First-principles data

PtPdSn in C2/m, #12 by r²SCAN -> lowest optical phonon at the zone centre (negative if imaginary) 49.74 cm⁻¹
Hf6PtAl2 in P-62m, #189, biaxial ε∥ = -1%, (11-20) plane by SevenNet-0 (machine-learned potential) -> lowest optical phonon at the zone centre (negative if imaginary) 48.46 cm⁻¹
LiKSO4 in I-4, #82 by r2SCAN+D3(BJ) -> lowest optical phonon at the zone centre (negative if imaginary) -37.43 cm⁻¹, mean electronic relative permittivity 2.054, long-wavelength refractive index (mean over directions) 1.433, birefringence (extraordinary less ordinary index) -0.005; vs experimental value: LiKSO4 (II, P63): size of the birefringence 0.0006 (at 546.1 nm); LiKSO4 (hexagonal 6, P63): refractive index 1.474 (at 546 nm, in the basal plane)
RbCuTe in P6_3/mmc, #194 by r²SCAN -> lowest optical phonon at the zone centre (negative if imaginary) 51.64 cm⁻¹, mean lattice thermal conductivity at 300 K 2.634 W/(m K), lattice thermal conductivity across the c axis at 300 K 3.262 W/(m K), lattice thermal conductivity along the c axis at 300 K 1.377 W/(m K), mean lattice thermal conductivity at 300 K with a single isotope of each element 2.666 W/(m K)
AcSCl in F-43m by BLYP+SOC -> lowest optical phonon at the zone centre (negative if imaginary) 132.5 cm⁻¹
Ti4InC2S in P-6m2, #187 by GGA-PBEsol -> lowest optical phonon at the zone centre (negative if imaginary) 81.53 cm⁻¹, resistivity from phonons at 300 K (in the basal plane) 13.80 μΩ cm, resistivity from phonons at 300 K (along c) 32.13 μΩ cm, electron-phonon coupling constant λ 0.139, electrons' mean free path at 300 K 14.58 nm
Sr3PbO4 in Amm2, +1.5% biaxial strain in the (100) plane by GGA-PBEsol -> lowest optical phonon at the zone centre (negative if imaginary) -82.42 cm⁻¹, mean electronic relative permittivity 5.502, long-wavelength refractive index (mean over directions) 2.346
Lu2Y2GaN5 in R-3m by HSE -> lowest optical phonon at the zone centre (negative if imaginary) 51.63 cm⁻¹